First-principles data

Within GFN1-xTB (tight binding), As3B4P (Cm) is found to have a cell volume of 204.8 Å³, a number of formula units Z of 2 and a volume per atom of 12.80 Å³.